DFT results

crystal & space group & method & result \\
\hline
monoclinic VSbTe4 & C2/m & r²SCAN+rVV10 & volume of the conventional unit cell 359.8 Å³; number of formula units Z 2; volume per atom 29.98 Å³ \\
trigonal Cd3Zn3S2Se4 & P3m1 & HSE06 & unit-cell volume 298.5 Å³; number of atoms in the cell 12; volume per atom 24.88 Å³ \\
orthorhombic YRe2SiC & Cmcm & MACE-MPA-0 (machine-learned potential) & cell volume V (20 atoms) 313.9 Å³; volume per atom 15.69 Å³ \\
tetragonal Sn2SeTe & P4/mmm & r2SCAN & volume of the unit cell 119.7 Å³; number of atoms in the cell 4 \\
tetragonal ZrGaAl & P4/nmm & vdW-DF-cx & conventional cell volume (6 atoms) 106.0 Å³ \\
orthorhombic HfZrB2 & Amm2 & BEEF-vdW & cell volume 106.0 Å³; number of formula units Z 2; volume per atom 13.25 Å³ \\
tetragonal TiMnAu & P4/nmm & r2SCAN & conventional cell volume 97.08 Å³; number of atoms in the cell 6 \\
trigonal KInBr3 & P-3 & r²SCAN+rVV10 & unit cell volume 667.2 Å³; number of formula units Z 4; volume per atom 33.36 Å³ \\